| Compound | Symmetry | Method | Remark | Result |
|---|---|---|---|---|
| BiSb₃O₂S₄ | Cm | r²SCAN | - | unit cell volume 440.9 Å³; number of formula units Z 2 |
| RuSi₃₁ | I-43m | r²SCAN | - | unit-cell volume 1286 Å³; number of formula units Z 2 |
| TiMnTe₂ | Pbcn | HSE06+D3 | - | cell volume V 368.2 Å³; number of formula units Z 4; volume per atom 23.01 Å³ |
| alpha-CaB₄O₇ | - | optB88-vdW | - | volume of the unit cell 950.4 Å³; number of atoms in the cell 96 |
| PtAlMn₂ | P4/mmm | HSE06 | not the ground state | conventional cell volume 60.19 Å³; number of formula units Z 1 |
| SnHfSe₄ | Cmmm | PBEsol | - | unit cell volume 315.1 Å³; number of atoms in the cell 12 |
| SnGeSi₁₀ | P1 | PET-OMat-S (machine-learned potential) | - | unit cell volume (12 atoms) 260.8 Å³ |
| RbHgBr3 | C2/m | HSE06 | - | volume of the conventional unit cell 785.1 Å³; number of formula units Z 4 |
| B2 CdCa | Pm-3m | r²SCAN | - | unit-cell volume (Z = 1) 55.99 Å³ |
| ZrCu₂P₂ | P-3m1 | PBEsol | - | conventional cell volume (5 atoms) 75.03 Å³; volume per atom 15.01 Å³ |
| SC16 GaAs | Pa-3 | GFN1-xTB (tight binding) | - | unit cell volume (16 atoms) 353.3 Å³ |
| Cd3Zn3SSe5 | Cm | MACE-MPA-0 (machine-learned potential) | - | cell volume V 629.9 Å³; number of atoms in the cell 24 |
| CdCu₂GeSe₂S₂ | P1 | SOGGA | - | unit cell volume 166.1 Å³; number of formula units Z 1; volume per atom 20.76 Å³ |
| Cu2O | Fm-3m | r²SCAN | - | volume of the conventional unit cell 132.0 Å³; number of atoms in the cell 12; volume per atom 11.00 Å³ |
| tetragonal AuCsCl₃ perovskite | I4/mmm | HSE06 | - | unit cell volume 650.0 Å³; number of formula units Z 4 |
| PdFeSi₄ | R-3m | SevenNet-l3i5 (machine-learned potential) | - | volume of the unit cell (hexagonal axes, Z = 3) 256.1 Å³ |